Simulation summary

We ran r2SCAN+D3(BJ) on Ga3SbSe2Te4 (Pm) and found that its formation energy from the elements is -0.3 eV atom⁻¹. When Cu2Fe3V(PO4)6 (P1, no. 1) is calculated with r2SCAN+U shifted to the HSE06 gap, the static index of refraction (electronic only) is 1.95, the high-frequency dielectric constant is 3.80, the refractive index at 589 nm is 2.08, the birefringence Δn at long wavelengths is 0.121, the Δn at 589 nm is 0.180 and the direct absorption onset at α = 1 μm⁻¹ is 2.48 eV. When Sr2Mg2Ga15 (R-3m, no. 166) is calculated with DFT-r2SCAN, the magnetization M is 0.0 μB per atom. When Ti4C3N (P4/mmm, no. 123) is calculated with DFT-PBEsol (remark: doubtful: two programs disagree under PBEsol), the formation energy from the elements is -1.2 eV atom⁻¹. When SrS (Pm-3m) is calculated with DFT-r2SCAN, the maximum phonon frequency is 272 cm-1, the maximum ωLO(Γ) is 272 cm-1, the phonon band centre is 140 cm-1, the equivalent Debye temperature for the first phonon frequency moment is 268 K, the maximum phonon gap width Δω_max is 0 cm-1 and the energy of zero-point lattice vibrations is 25.9 meV atom⁻¹. Experiment gives SrS (Fm-3m) a zone-centre LO phonon of 282 cm⁻¹. We ran DFT-r2SCAN on CaCuGa2Al (I-4m2, no. 119) and found that its calcium electric field gradient (Vzz) is 0.83 ×10²¹ V/m², its Ca-site field-gradient asymmetry parameter is 0.00, its unsigned quadrupole coupling constant (QCC) of Ca is 0.817 MHz, its maximum calcium nuclear quadrupole resonance (NQR) frequency is 0.175 MHz, its copper electric field gradient (Vzz) is -0.79 ×10²¹ V/m² and its Cu-site field-gradient asymmetry parameter is 0.00. When C8H11N3O3S (P-1) is calculated with r2SCAN+rVV10, the n(N 2p) per atom summed over filled states is 3.6, the N 2p-band center vs. VBM (occupied states) is -4.11 eV, the n(S 3p) per atom summed over filled states is 1.6 and the S 3p-band center vs. VBM (occupied states) is -7.11 eV. We ran DFT-r2SCAN on CePd2Al3 (P6/mmm, no. 191) and found that its n(Al 3p) per atom summed over filled states is 2.2 and its EF-referenced center of mass of the occupied Al 3p partial DOS is -3.09 eV. When a (101)-oriented surface of BaGe2P2 (P4_2mc, no. 105) (top layer Ba2Ge, then BaP4, from the bulk band edges) is calculated with DFT-r2SCAN, the surface ionization potential (IP) is 3.5 eV. We ran DFT-r2SCAN on Ba4Ti3O10 (Fmm2, no. 42) and found that its incompressibility is 105 GPa. We ran DFT-r2SCAN on Ba2Pd5Ge4 (Cmce, no. 64) and found that its electronic DOS at the Fermi energy is 0.37 per eV per atom. When CuZnP (R3m, no. 160) is calculated with DFT-r2SCAN, the electronic DOS at the Fermi energy is 0.075 per eV per atom. We ran DFT-r2SCAN on YAuIn5 (P4/mmm, no. 123) and found that its plasma frequency is 5.69 eV, its rms band velocity at the Fermi level is 9.16 ×10⁵ m/s, its resistivity–mean free path product (ρλ) is 14.6 ×10⁻¹⁶ Ω m², its minimum unscreened plasma frequency is 4.97 eV, its ωp,max is 6.02 eV and its resistivity–mean free path product along the best axis is 13.3 ×10⁻¹⁶ Ω m². We ran r2SCAN+rVV10 on Mo2SSe2Te (P3m1) (+1% biaxial strain in the (0001) plane) and found that its lattice strain perpendicular to the (0001) planes is -0.469 %. When Ti4SnN2Se (P-6m2, no. 187) is calculated with DFT-r2SCAN, the incompressibility is 159 GPa. We ran r2SCAN+rVV10 on a-Si–Sr–O–N (27.9 at.% Si, 12.6 at.% Sr, 41.7 at.% O and 17.9 at.% N) (remark: a learned potential made the glass) and found that its ρ is 3.364 g/cm3, its Young's modulus E is 88.573 GPa, its average cation CN is 4.898, its average bond distance is 2.099 Å and its formation energy per atom is -2.513 eV atom⁻¹. When magnesium phosphide (Ia-3, no. 206) is calculated with r2SCAN+rVV10, the incompressibility is 63 GPa. We ran DFT-r2SCAN on Y5Si3 (I4/mcm, no. 140) and found that its number of electrons per f.u. not assigned to any atom is 0.09. When palladium tetrafluoride (Fdd2, no. 43) is calculated with DFT-r2SCAN, the K/μ is 1.86, the longitudinal speed of sound is 3.75 km/s, the sound velocity vT (shear mode) is 2.10 km/s, the average sound velocity is 2.33 km/s, the Debye characteristic temperature is 299 K and the minimum lattice thermal conductivity is 0.82 W/m·K. When Cu3Ag (C2/c, no. 15) is calculated with DFT-r2SCAN, the absorptive part of the interband relative permittivity at 0.5 eV is 19, the absorptive part of the interband relative permittivity at 0.75 eV is 4.7, the absorptive part of the interband relative permittivity at 1 eV is 1.9, the absorptive part of the interband relative permittivity at 1.25 eV is 0.94, the absorptive part of the interband relative permittivity at 1.5 eV is 0.59 and the absorptive part of the interband relative permittivity at 2 eV is 5.7. When Sr4BiNTe (I4mm, no. 107) is calculated with r2SCAN+rVV10, the formation energy from the elements is -1.3 eV atom⁻¹. When Mn4Fe5Si3 (Imm2, no. 44) is calculated with DFT-r2SCAN, the formation energy from the elements is -0.2 eV atom⁻¹. When the point defect Ga(Ge) in ZrCuGe (I4/mmm, no. 139) (Ga doping level: 10%) is calculated with DFT-r2SCAN, the lattice parameter along the a axis is 3.806 Å, the unit-cell parameter c is 13.54 Å, the mean distance between the dopant and its 9 nearest neighbours is 2.673 Å and the atomic volume change ΔΩ/Ω0 is 0.077 %. When CaAgAl6 (P4/mmm) is calculated with DFT-r2SCAN, the Ca 3d partial density of states at the Fermi level per eV per Ca atom is 0.13, the Ag 4d partial density of states at the Fermi level per eV per Ag atom is 0.018 and the Al 3p partial density of states at the Fermi level per eV per Al atom is 0.16.